Computed values

| Formula | Symmetry | Method | Result |
|---|---|---|---|
| InPt2Ca2 | #71 | PET-OMat-S (machine-learned potential) | conventional cell volume (10 atoms) 231.4 Å³ |
| corundum-type gallium oxide | - | DFT (PBE) | unit cell volume (hexagonal axes) 303.2 Å³; number of atoms in the cell 30; volume per atom 10.11 Å³ |
| InNi4Au | #187 | DFT (PBEsol) | unit cell volume (6 atoms) 78.72 Å³ |
| TiZnCu2S2Se2 | #42 | hybrid DFT (HSE06) | cell volume (Z = 4) 662.9 Å³ |
| Sn4Co3 | #166 | DFT (r2SCAN) | cell volume (hexagonal axes) 375.2 Å³; number of formula units Z 3 |
| Tl2AcSr | #225 | DFT (PBE) | unit cell volume 563.0 Å³; number of atoms in the cell 16; volume per atom 35.19 Å³ |
| CdNa3Cs3Cl8 | #166 | r²SCAN+rVV10 | unit cell volume (hexagonal axes, 45 atoms) 1380 Å³ |
| C4H9NSe3 | #19 | r²SCAN+D3(BJ) | volume of the conventional unit cell (Z = 4) 912.2 Å³ |
| zinc-blende CdSe | F-43m | MACE-MPA-0 (machine-learned potential) | unit cell volume (Z = 4) 242.4 Å³ |
| Ge3Sn2C3 | #42 | MACE-MPA-0 (machine-learned potential) | conventional cell volume (32 atoms) 521.1 Å³ |
| Ti3LaO6 | #193 | r²SCAN+U | unit cell volume (20 atoms) 261.8 Å³ |
| ZnMg3SeTe3 | #6 | hybrid DFT (HSE06) | unit cell volume 245.5 Å³; number of formula units Z 1 |
| BeZn3S4 | #121 | HSEsol | volume of the conventional unit cell (16 atoms) 285.6 Å³; volume per atom 17.85 Å³ |
| AlV2 | #136 | DFT (r2SCAN) | unit cell volume (Z = 10) 413.1 Å³ |
| CuPtBa2 | #38 | MACE-MPA-0 (machine-learned potential) | cell volume V (Z = 2) 251.6 Å³ |
| K2AgRhF6 | Fm-3m | DFT (r2SCAN) | unit cell volume (Z = 4) 635.2 Å³ |
| Mo2Fe2MgO8Cl2 | #12 | r²SCAN+U | unit cell volume 501.9 Å³; number of atoms in the cell 30 |
| MnCd2O4 | #69 | CHGNet 0.3.0 (machine-learned potential) | cell volume V 333.8 Å³; number of formula units Z 4 |
| Lu2S2Te | #71 | r²SCAN+SOC | volume of the conventional unit cell (10 atoms) 280.9 Å³ |
| Zn3Hg2CdTe6 | #8 | DFT (PBEsol) | volume of the conventional unit cell 746.6 Å³; number of formula units Z 2; volume per atom 31.11 Å³ |
| MgCu2SiSe4 | #121 | DFT (r2SCAN) | volume of the unit cell (Z = 2) 350.7 Å³ |
| Ca4Cu2Au5 | P2/m | DFT (r2SCAN) | cell volume 241.2 Å³; number of formula units Z 1; volume per atom 21.93 Å³ |
| ZrTi2CdIn2 | I4/mmm | r²SCAN+SOC | volume of the conventional unit cell 473.7 Å³; number of formula units Z 4 |
| Mn3Ge | Pm-3m | DFT (PBEsol) | volume of the unit cell 46.40 Å³; number of formula units Z 1 |